Simulation summary

At the r2SCAN level, CaCu$_{5}$In$_{2}$ [Immm, orthorhombic] shows a nearest-neighbour Cu–Cu distance of 2.41 Å, a shortest Cu–In distance of 2.63 Å and a shortest Ca–Cu distance of 3.08 Å.

At the r2SCAN+rVV10 level, LaAcI$_{5}$ [P2$_{1}$/m, monoclinic] shows a shortest La–I distance of 3.29 Å and a shortest Ac–I distance of 3.30 Å.

At the r2SCAN level, TaPd$_{6}$Te [P4/mmm, tetragonal] shows a nearest-neighbour Pd–Pd distance of 2.73 Å, a shortest Ta–Pd distance of 2.73 Å and a shortest Pd–Te distance of 2.81 Å.

According to r2SCAN+rVV10, C$_{8}$H$_{12}$N$_{2}$S$_{2}$Zn$_{2}$ [Cmc2$_{1}$, orthorhombic] has a shortest N–H distance of 1.02 Å, a shortest H–C distance of 1.08 Å, a nearest-neighbour C–C distance of 1.39 Å, a shortest N–Zn distance of 2.10 Å and a shortest Zn–S distance of 2.30 Å.

According to r2SCAN, WCr2B4 [Immm] has a nearest-neighbour B–B distance of 1.77 Å, a shortest Cr–B distance of 2.17 Å and a shortest W–B distance of 2.35 Å.

At the r2SCAN level, Nb$_{6}$MnRh [I4/mmm, tetragonal] shows a nearest-neighbour Nb–Nb distance of 2.78 Å, a shortest Nb–Mn distance of 2.79 Å and a shortest Nb–Rh distance of 2.79 Å.

According to r2SCAN, Cs$_{3}$CuHg$_{2}$F$_{9}$ [C2/m, monoclinic] has a shortest Cu–F distance of 1.90 Å, a shortest Hg–F distance of 2.27 Å and a shortest Cs–F distance of 3.11 Å.

According to r2SCAN, Na$_{2}$MnTiSe$_{4}$ [P2/m, monoclinic] has a shortest Ti–Se distance of 2.60 Å, a shortest Mn–Se distance of 2.63 Å and a shortest Na–Se distance of 2.91 Å.